Calculated properties

* Pb2SbTaO6 [P4/mmm]: DFT (r2SCAN) unit-cell volume 142.9 Å³, number of atoms in the cell 10
* Bi3FeMo2O12 [C2/c]: HSE06+D3 (remark: D3 may have made this false) unit-cell volume 965.5 Å³, number of atoms in the cell 72, volume per atom 13.41 Å³
* Ag2Se [Fm-3m]: DFT (r2SCAN) conventional cell volume (12 atoms) 261.1 Å³
* Ga2Al4AsPSb4 [P3m1]: PET-OMAD-S (machine-learned potential) cell volume 315.2 Å³, number of atoms in the cell 12
* hafnium selenide (HfSe₂) [Pca2₁, No. 29]: SevenNet-l3i5+D3(BJ) (machine-learned potential) unit-cell volume (Z = 4) 263.4 Å³, volume per atom 21.95 Å³
* sodium iron nitride (Na₂FeN₂) [Ibam, No. 72]: DFT (r2SCAN) volume of the conventional unit cell 258.4 Å³, number of formula units Z 4
* Mn-Ir compound Mn₃Ir [Pm3̄m, No. 221]: GAM cell volume V 63.89 Å³, number of formula units Z 1
* yttrium magnesium zinc sulfide (Y₄MgZnS₈) [F4̄3m, No. 216]: rev-vdW-DF2 cell volume 1339 Å³, number of formula units Z 4, volume per atom 23.92 Å³